{"formula": "Cs2U3TaO12", "sg": "C2/m", "xc": "r2SCAN+U", "formation energy per atom [eV/atom]": -3.14}
{"formula": "Pd9PtAg2", "sg": "P4/mmm", "xc": "r²SCAN", "Pd spin moment magnitude (with SOC) [Bohr magnetons]": 0.28, "Pt spin moment magnitude (with SOC) [Bohr magnetons]": 0.39, "net spin magnetisation including spin-orbit coupling [μB per formula unit]": 2.81}
{"formula": "WSTe", "sg": "P2/m", "xc": "LDA", "theoretical Eg [eV]": 0.00}
{"formula": "Ag-Au-Zn compound Ag6AuZn5", "sg": "Immm", "xc": "r²SCAN", "rigidity modulus [GPa]": 24.3, "Young modulus [GPa]": 68.0, "Poisson ratio": 0.40, "density [g/cm³]": 10.2, "modulus of hydrostatic compression [GPa]": 110, "Ranganathan–Ostoja-Starzewski anisotropy index": 8.0}